NiPd₂Cu [P4/mmm] was studied in r2SCAN, where its absorptive part of the interband relative permittivity at 0.5 eV equals 64, its absorptive part of the interband relative permittivity at 0.75 eV equals 48, its absorptive part of the interband relative permittivity at 1 eV equals 30, its absorptive part of the interband relative permittivity at 1.25 eV equals 28, its absorptive part of the interband relative permittivity at 1.5 eV equals 27 and its absorptive part of the interband relative permittivity at 2 eV equals 17.
Zr₂RuSi₂ [C2/m] was studied in r2SCAN, where its absorptive part of the interband relative permittivity at 3 eV equals 14 and its absorptive part of the interband relative permittivity at 5 eV equals 10.
Within r2SCAN, YRhAl3 [Pnma] is found to have an absorptive part of the interband relative permittivity at 0.5 eV of 64, an absorptive part of the interband relative permittivity at 0.75 eV of 54, an absorptive part of the interband relative permittivity at 1 eV of 39, an absorptive part of the interband relative permittivity at 1.25 eV of 25, an absorptive part of the interband relative permittivity at 1.5 eV of 19 and an absorptive part of the interband relative permittivity at 2 eV of 12.
Within r2SCAN, La₂Pt₈Sn [Amm2] is found to have an absorptive part of the interband relative permittivity at 3 eV of 13 and an absorptive part of the interband relative permittivity at 5 eV of 6.9.
Within r2SCAN, Ca₅LaPd₆ [Cmmm] is found to have an absorptive part of the interband relative permittivity at 0.5 eV of 47, an absorptive part of the interband relative permittivity at 0.75 eV of 46, an absorptive part of the interband relative permittivity at 1 eV of 41, an absorptive part of the interband relative permittivity at 1.25 eV of 30, an absorptive part of the interband relative permittivity at 1.5 eV of 23 and an absorptive part of the interband relative permittivity at 2 eV of 10.
Within r2SCAN, ZrNi₃P₂ [C2/m] is found to have an absorptive part of the interband relative permittivity at 3 eV of 13 and an absorptive part of the interband relative permittivity at 5 eV of 8.8.
Within r2SCAN, Mg3Au2Zn7 [R-3m] is found to have an absorptive part of the interband relative permittivity at 3 eV of 11 and an absorptive part of the interband relative permittivity at 5 eV of 2.8.
Within r2SCAN, Zr₆ZnSn₂ [P6̄2m] is found to have an absorptive part of the interband relative permittivity at 0.5 eV of 46, an absorptive part of the interband relative permittivity at 0.75 eV of 25, an absorptive part of the interband relative permittivity at 1 eV of 18, an absorptive part of the interband relative permittivity at 1.25 eV of 26, an absorptive part of the interband relative permittivity at 1.5 eV of 32 and an absorptive part of the interband relative permittivity at 2 eV of 18.
Y₄Bi₂PTe [P2/m] was studied in r2SCAN+rVV10, where its absorptive part of the interband relative permittivity at 0.5 eV equals 3.0, its absorptive part of the interband relative permittivity at 0.75 eV equals 1.8, its absorptive part of the interband relative permittivity at 1 eV equals 5.0, its absorptive part of the interband relative permittivity at 1.25 eV equals 6.7, its absorptive part of the interband relative permittivity at 1.5 eV equals 7.8 and its absorptive part of the interband relative permittivity at 2 eV equals 8.8.
Within r2SCAN, La2Ni4SbP3 [P-4m2] is found to have an absorptive part of the interband relative permittivity at 0.5 eV of 71, an absorptive part of the interband relative permittivity at 0.75 eV of 33, an absorptive part of the interband relative permittivity at 1 eV of 19, an absorptive part of the interband relative permittivity at 1.25 eV of 18, an absorptive part of the interband relative permittivity at 1.5 eV of 17 and an absorptive part of the interband relative permittivity at 2 eV of 15.
Gd3In [Pm-3m] was studied in r2SCAN, where its absorptive part of the interband relative permittivity at 3 eV equals 8.6 and its absorptive part of the interband relative permittivity at 5 eV equals 7.0.
BaCa2Ag6 [P6/mmm] was studied in r2SCAN, where its absorptive part of the interband relative permittivity at 3 eV equals 4.4 and its absorptive part of the interband relative permittivity at 5 eV equals 3.6.
Within r2SCAN, La₂Pt₆ZnP [Pmmn] is found to have an absorptive part of the interband relative permittivity at 0.5 eV of 77, an absorptive part of the interband relative permittivity at 0.75 eV of 54, an absorptive part of the interband relative permittivity at 1 eV of 28, an absorptive part of the interband relative permittivity at 1.25 eV of 21, an absorptive part of the interband relative permittivity at 1.5 eV of 21 and an absorptive part of the interband relative permittivity at 2 eV of 19.
Within r2SCAN, CrMn₃ [P4̄m2] is found to have an absorptive part of the interband relative permittivity at 3 eV of 17 and an absorptive part of the interband relative permittivity at 5 eV of 8.6.
Within r2SCAN, CaPt₆B₃ [Cm] is found to have an absorptive part of the interband relative permittivity at 3 eV of 13 and an absorptive part of the interband relative permittivity at 5 eV of 8.2.
Within r2SCAN, NiCu₂P [R3m] is found to have an absorptive part of the interband relative permittivity at 0.5 eV of 16, an absorptive part of the interband relative permittivity at 0.75 eV of 27, an absorptive part of the interband relative permittivity at 1 eV of 21, an absorptive part of the interband relative permittivity at 1.25 eV of 21, an absorptive part of the interband relative permittivity at 1.5 eV of 19 and an absorptive part of the interband relative permittivity at 2 eV of 16.
Within r2SCAN, Ba₂RhZn₃Sn₄ [P4̄m2] is found to have an absorptive part of the interband relative permittivity at 3 eV of 11 and an absorptive part of the interband relative permittivity at 5 eV of 6.8.
Within r2SCAN, DyIrIn [P-62m] is found to have an absorptive part of the interband relative permittivity at 0.5 eV of 71, an absorptive part of the interband relative permittivity at 0.75 eV of 69, an absorptive part of the interband relative permittivity at 1 eV of 37, an absorptive part of the interband relative permittivity at 1.25 eV of 27, an absorptive part of the interband relative permittivity at 1.5 eV of 25 and an absorptive part of the interband relative permittivity at 2 eV of 14.
Within r2SCAN, Hf₄AuAlN₂ [P6̄m2] is found to have an absorptive part of the interband relative permittivity at 0.5 eV of 27, an absorptive part of the interband relative permittivity at 0.75 eV of 33, an absorptive part of the interband relative permittivity at 1 eV of 32, an absorptive part of the interband relative permittivity at 1.25 eV of 33, an absorptive part of the interband relative permittivity at 1.5 eV of 34 and an absorptive part of the interband relative permittivity at 2 eV of 17.
PdSe [R3m] was studied in r2SCAN, where its absorptive part of the interband relative permittivity at 0.5 eV equals 61, its absorptive part of the interband relative permittivity at 0.75 eV equals 33, its absorptive part of the interband relative permittivity at 1 eV equals 34, its absorptive part of the interband relative permittivity at 1.25 eV equals 30, its absorptive part of the interband relative permittivity at 1.5 eV equals 25 and its absorptive part of the interband relative permittivity at 2 eV equals 17.
Within r2SCAN, SrCaLa2Ir [P4/mmm] is found to have an absorptive part of the interband relative permittivity at 0.5 eV of 40, an absorptive part of the interband relative permittivity at 0.75 eV of 29, an absorptive part of the interband relative permittivity at 1 eV of 25, an absorptive part of the interband relative permittivity at 1.25 eV of 24, an absorptive part of the interband relative permittivity at 1.5 eV of 18 and an absorptive part of the interband relative permittivity at 2 eV of 16.
PdZr₆Cl₁₅ [Im3̄m] was studied in r2SCAN+rVV10, where its absorptive part of the interband relative permittivity at 3 eV equals 4.7 and its absorptive part of the interband relative permittivity at 5 eV equals 6.5.
Within r2SCAN, Mg₃In₄ [Cmmm] is found to have an absorptive part of the interband relative permittivity at 3 eV of 6.4 and an absorptive part of the interband relative permittivity at 5 eV of 1.3.
ScRh₂Sn [I4/mmm] was studied in r2SCAN, where its absorptive part of the interband relative permittivity at 0.5 eV equals 13, its absorptive part of the interband relative permittivity at 0.75 eV equals 12, its absorptive part of the interband relative permittivity at 1 eV equals 14, its absorptive part of the interband relative permittivity at 1.25 eV equals 16, its absorptive part of the interband relative permittivity at 1.5 eV equals 17 and its absorptive part of the interband relative permittivity at 2 eV equals 16.
Y3PdPt2In3 [P-62m] was studied in r2SCAN, where its absorptive part of the interband relative permittivity at 0.5 eV equals 30, its absorptive part of the interband relative permittivity at 0.75 eV equals 23, its absorptive part of the interband relative permittivity at 1 eV equals 22, its absorptive part of the interband relative permittivity at 1.25 eV equals 26, its absorptive part of the interband relative permittivity at 1.5 eV equals 18 and its absorptive part of the interband relative permittivity at 2 eV equals 17.
Within r2SCAN, Ni₁₂Sn₃Bi [P4/mmm] is found to have an absorptive part of the interband relative permittivity at 0.5 eV of 30, an absorptive part of the interband relative permittivity at 0.75 eV of 63, an absorptive part of the interband relative permittivity at 1 eV of 84, an absorptive part of the interband relative permittivity at 1.25 eV of 61, an absorptive part of the interband relative permittivity at 1.5 eV of 46 and an absorptive part of the interband relative permittivity at 2 eV of 18.
quadruple perovskite AgCu₃V₄O₁₂ was studied in r2SCAN, where its absorptive part of the interband relative permittivity at 3 eV equals 5.9 and its absorptive part of the interband relative permittivity at 5 eV equals 6.0.
Within r2SCAN, Sc8Ge3PTe4 [R-3m] is found to have an absorptive part of the interband relative permittivity at 0.5 eV of 0.96, an absorptive part of the interband relative permittivity at 0.75 eV of 2.9, an absorptive part of the interband relative permittivity at 1 eV of 8.7, an absorptive part of the interband relative permittivity at 1.25 eV of 13, an absorptive part of the interband relative permittivity at 1.5 eV of 16 and an absorptive part of the interband relative permittivity at 2 eV of 14.
Within r2SCAN, Sc₃NiCu₂ [Cmmm] is found to have an absorptive part of the interband relative permittivity at 0.5 eV of 90, an absorptive part of the interband relative permittivity at 0.75 eV of 28, an absorptive part of the interband relative permittivity at 1 eV of 13, an absorptive part of the interband relative permittivity at 1.25 eV of 7.6, an absorptive part of the interband relative permittivity at 1.5 eV of 6.2 and an absorptive part of the interband relative permittivity at 2 eV of 6.2.
Within r2SCAN, SrIrGe₂ [Cmcm] is found to have an absorptive part of the interband relative permittivity at 0.5 eV of 36, an absorptive part of the interband relative permittivity at 0.75 eV of 30, an absorptive part of the interband relative permittivity at 1 eV of 21, an absorptive part of the interband relative permittivity at 1.25 eV of 18, an absorptive part of the interband relative permittivity at 1.5 eV of 13 and an absorptive part of the interband relative permittivity at 2 eV of 11.
Sr₂Pd₄CuGa₃ [P4̄m2] was studied in r2SCAN, where its absorptive part of the interband relative permittivity at 0.5 eV equals 88, its absorptive part of the interband relative permittivity at 0.75 eV equals 46, its absorptive part of the interband relative permittivity at 1 eV equals 36, its absorptive part of the interband relative permittivity at 1.25 eV equals 22, its absorptive part of the interband relative permittivity at 1.5 eV equals 17 and its absorptive part of the interband relative permittivity at 2 eV equals 9.9.
SmRh₃Si₂ [P6/mmm] was studied in r2SCAN, where its absorptive part of the interband relative permittivity at 3 eV equals 11 and its absorptive part of the interband relative permittivity at 5 eV equals 6.6.